Task: estimate the DD-RSH-CAM result for a Si monovacancy (V(Si)) in triclinic PtSi3P2 (space group P1) (site 1a: 0.2 0.74 0.84) (remark: further charges may be stable).
Answer: transition level above valence band (+2/0) 0.00 eV, transition level below conduction band (+2/0) 0.80 eV, transition level above valence band (0/-1) 0.34 eV, transition level below conduction band (0/-1) 0.46 eV, transition level above valence band (-1/-2) 0.67 eV and transition level below conduction band (-1/-2) 0.13 eV

Task: estimate the HSE06 result for S-site F (F(S)) in rhombohedral GaS (space group R-3m) (remark: further charges may be stable).
Answer: transition level above valence band (+1/-1) 1.33 eV and transition level below conduction band (+1/-1) 1.09 eV

Q: What does PBE0 give for the Lu–La complex (Lu(Hf)–La(Hf)) in monoclinic HfO2 (space group P21/c) (remark: the host may rearrange around La_Hf–Lu_Hf(0))?
A: The transition level above valence band (0/-2) is 1.55 eV.

Task: estimate the PBE0 result for Ca on Al's site next to Hf on Al's site in wurtzite AlN (space group P63mc).
Answer: transition level above valence band (+2/+1) 0.54 eV, transition level above valence band (+1/0) 1.00 eV and transition level above valence band (0/-1) 5.72 eV